Calculated properties

| compound | symmetry | case | method | remark | result |
|---|---|---|---|---|---|
| AgCu2PS4 | Pmn2_1 | - | r²SCAN | - | mean atomic volume 18 Å³/atom |
| Ba3PtAs4 | Immm | - | r2SCAN+rVV10 | - | barium 5d density of states at the Fermi energy per eV per barium atom 0.16; platinum 5d density of states at the Fermi energy per eV per platinum atom 0.22; arsenic 4s density of states at the Fermi energy per eV per arsenic atom 0.023; arsenic 4p density of states at the Fermi energy per eV per arsenic atom 0.23 |
| KNaH4N2 | Pm | - | r²SCAN | doubtful | harmonic average of the effective mass of holes over crystal directions 1.529 m_0 |
| TaN(100) [Fm-3m]/CuAl2(211) [I4/mcm] | - | - | r2SCAN+rVV10 | - | work of separation per unit area 2.20 J m⁻²; shortest film–substrate distance 2.56 Å; Φ(TaN) − Φ(CuAl2) -1.17 eV |
| MnVO4 | Imma | start: r²SCAN | G0W0@r2SCAN | - | E_g (G0W0/r2SCAN) 2.04 eV; spin-conserving E_g^dir (G0W0/r²SCAN) 2.13 eV; CBM spin splitting (G0W0, r²SCAN starting point) 0.00 eV; VBM spin splitting from G0W0 with an r2SCAN starting point 0.00 eV |
| NbPt2Al5 | I4/mmm | - | r²SCAN | - | mean atomic volume 15 Å³/atom |
| KPSeS2 | Immm | - | r2SCAN with spin–orbit coupling | - | hole-band spin splitting 0.00 meV; VB spin-splitting coefficient α 0.00 eV Å; spin splitting of the conduction band 0.00 meV; k-linear conduction-band spin-splitting coefficient 0.00 eV Å |
| TiAlCu3 | R-3m | R-3m order with 37% unlike pairs | BEEF-vdW | - | density of states N(E) averaged over approximately E_F ± 0.4 eV 0.585 states/eV per atom |
| CaAuAl4Ge2 | R-3m | - | PET-OMat-S (machine-learned potential) | - | elastic tensor component C44 30.69 GPa; Poisson's ratio (Voigt–Reuss–Hill average) 0.312; longitudinal wave speed c_L in a polycrystal 4.711 km/s; v_t (polycrystal) 2.462 km/s; Debye temperature from elastic constants 298.8 K |
| Ga2CrO5 | C2/c | - | r2SCAN+U | - | site magnetic moment (max.) 1.74 μ_B; saturation magnetization 0.00 T; FM stabilisation energy against the most favourable competing order -2 meV per magnetic atom |
| Gd4Hf3O12 | P-1 | - | r2SCAN and HSE06 | - | wavenumber of the most intense infrared band 258 cm-1; highest infrared intensity among the vibrational modes 2568 km/mol; total IR intensity 17869 km/mol; highest polar LO phonon frequency 729 cm-1 |
| ZnCrAs2O7 | P2_1/c | - | r2SCAN+U | - | distance between the nearest arsenic and oxygen atoms 1.65 Å; distance between the nearest chromium and oxygen atoms 2.00 Å; distance between the nearest zinc and oxygen atoms 2.03 Å |
| CuHg2AlSe4 | I-4 | Si on Al's site, in the growth that favours it most | r2SCAN+rVV10 with HSE06 band edges | - | ΔE_f(q = +1) with the Fermi energy at the VBM -0.46 eV; ΔE_f(q = 0) with the Fermi energy at the VBM 0.41 eV |
| NaBeSb | P6_3/mmc | - | GGA-PBEsol | - | frequency of the highest optical mode at Γ in the computed cell 531.0 cm-1 |
| Ni5CuZn4 | P4/mmm | - | r²SCAN | - | nickel 3d density of states at the Fermi energy per eV per nickel atom 0.56; copper 3d density of states at the Fermi energy per eV per copper atom 0.12; zinc 3d density of states at the Fermi energy per eV per zinc atom 0.010 |
| HfNb2P | Cmcm | Zr substituting for Hf, 1 in 6 | r²SCAN | - | cell length a 3.517 Å; b lattice parameter 9.914 Å; length of lattice vector c 8.017 Å; average distance from the dopant site to its 15 nearest neighbors 3.144 Å; relative variation of the volume per atom 0.270 % |
| BaIr4S8 | C2/m | mobile electrons | r2SCAN with spin–orbit coupling | The undoped crystal's own electrons and holes change the coefficient by 10 μV/K or more up to 10¹⁹ per cm³ at 900 K, and the second set's often at heavier doping and lower temperature too. Those values hang on the gap, and on giving electrons and holes the same relaxation time. r2SCAN usually makes a gap too narrow. HSE06 gives these bands a gap of 1.61 eV | Seebeck coefficient (1e+18 cm⁻³ doping, 600 K) -705 μV/K; Seebeck coefficient (1e+19 cm⁻³ doping, 600 K) -507 μV/K; Seebeck coefficient (1e+20 cm⁻³ doping, 600 K) -311 μV/K; Seebeck coefficient (1e+21 cm⁻³ doping, 600 K) -128 μV/K |
| LiAg2PO4 | I-4 | - | r²SCAN | - | mean atoms-in-molecules (AIM) charge on Li 0.90 e; mean atoms-in-molecules (AIM) charge on Ag 0.66 e; mean atoms-in-molecules (AIM) charge on P 3.85 e; mean atoms-in-molecules (AIM) charge on O -1.52 e |
| NbCoAuZn | P4mm | - | r2SCAN with spin–orbit coupling | - | Co orbital magnetic moment (spin quantization axis along c) 0.058 μ_B; m_L(Co) with spins along the a direction 0.060 μ_B |
| P-43m Cu3VSe4(110) on P-4m2 InGaP2(112) [zincblende (110)] | - | - | r2SCAN+rVV10 with HSE06 band edges | - | barrier height for holes going from Cu3VSe4 to InGaP2 0.25 eV; barrier height for electrons going from InGaP2 to Cu3VSe4 0.17 eV |
| Sc2NiAg | Fm-3m | - | r²SCAN | - | enthalpy of formation -0.3 eV/atom |
| LiSnSbCl6 | P312 | - | r2SCAN+rVV10 | - | density-of-states mass of conduction electrons 1.9 m_0; effective density of states in the conduction band at 300 K 6.5e+19 cm^-3; energy of the next conduction band above the lowest one 0.00 eV; m_h* 1.1 m_0; DOS effective mass m*_DOS (holes) 1.1 m_0; N_V (300 K) 2.9e+19 cm^-3 |
| ErTl | Pm-3m | - | r2SCAN with the coupling to phonons | - | r2SCAN Sommerfeld coefficient 4.75 mJ/(mol K²) |
| Rb2KYF6 | P2_1/c | - | r²SCAN | without LO-TO splitting | ω_max(Γ) 465 cm-1 |
| (001) ThCr2Si2-type SrCo2P2 surface | - | outermost layer half a layer of Sr, subsurface P | r²SCAN | - | vacuum work function 1.8 eV |
| YbAg2Se2 | P-3m1 | - | r²SCAN | - | average interband contribution to Im(ε) in the 800–2500 nm range 4.7 |
| Ru5Rh3Co4 | P3m1 | point defect Pt_Rh (site 3 of 3), 11.1% Pt | HSE | - | density of states N(E) averaged over approximately E_F ± 0.4 eV 0.588 states/eV per atom; spin polarization ratio near the Fermi energy -0.92 %; net spin magnetisation per cell 30.59 μ_B; largest local magnetic moment (spin contribution) 2.320 μ_B |
| Cd2Zn5Se7 | R3m | on the lattice of Cd2Zn5S7 | HSE12s | - | calculated minimum direct band gap 2.340 eV |
| BaSrPt | F-43m | - | r2SCAN+rVV10 | - | mean atomic volume 35 Å³/atom |
| Y3Os4Si12 | Cmce | - | r²SCAN | - | K_0 169 GPa |
| Ag2IrCl8 | C2/m | - | HSE | - | highest Ir on-site moment magnitude within atom-centered spheres 0.57 μ_B |
| Ca2Pd4AuSb3 | P-4m2 | - | r²SCAN | - | width of the hyperbolic region 0.00 eV; average interband contribution to Im(ε) in the 800–2500 nm range 26 |